First-principles data

Crystal & Symmetry & Theory & Remark & Pugh's ratio B/G & Longitudinal speed of sound [km s⁻¹] & Shear-wave speed c$_{s}$ [km s⁻¹] & v$_{m}$ [km s⁻¹] & T$_{D}$ [K] & Theoretical minimum κ$_{L}$ [W/(m·K)] \\
\hline
strontium metatantalate (SrTa$_{2}$O$_{6}$) & P$\bar{3}$1m & r2SCAN meta-GGA & - & 2.23 & 4.90 & 2.59 & 2.90 & 355 & 0.95 \\
YRuRhGa$_{2}$ & I$\bar{4}$m2 & r2SCAN meta-GGA & metallic, and in good metals electrons carry most of the heat & 3.62 & 4.66 & 2.09 & 2.36 & 269 & 0.72 \\